Task: estimate the r2SCAN result for Cu<sub>4</sub>SrSi (space group Cmmm).
Answer: ΔE<sub>f</sub> -0.17 eV atom⁻¹